Simulation summary

[r2SCAN] InAlPSb (space group Pmm2): cell volume V (4 atoms) = 109.0 Å³
[AM05] Nb₆C₅N (space group P3̄1m): cell volume V = 132.1 Å³, number of formula units Z = 1, volume per atom = 11.01 Å³
[r2SCAN+SOC] Pb3SnS2Se2 (space group Cmmm): cell volume V = 437.7 Å³, number of formula units Z = 2
[r2SCAN] La₃Pt₄Ga₄ intermetallic (space group Immm): cell volume V (22 atoms) = 470.7 Å³
[PBEsol] MgPb3S2SeTe (space group I4mm): cell volume V (Z = 4) = 866.3 Å³, volume per atom = 27.07 Å³
[r2SCAN] FeCoBe₆ intermetallic (space group Fm3̄m): cell volume V = 273.6 Å³, number of atoms in the cell = 32
[r2SCAN] Ra₂TeF₂ (space group I4/mmm): cell volume V = 292.6 Å³, number of atoms in the cell = 10
[r2SCANh] BeCu₂GeS₄ (space group I4̄): cell volume V (16 atoms) = 273.8 Å³
[HSE06] InHg₂AgTe₂Se₂ (space group Fmm2): cell volume V = 1015 Å³, number of atoms in the cell = 32
[HSE06] YAgGe (yttrium silver germanide) (space group P6₃mc): cell volume V (6 atoms) = 126.7 Å³, volume per atom = 21.11 Å³
[SevenNet-0 (machine-learned potential)] GdPd2SiGe (space group Cmcm): cell volume V (Z = 4) = 363.6 Å³
[PBE] Zn₂PbPSb (space group P4mm): cell volume V (5 atoms) = 129.8 Å³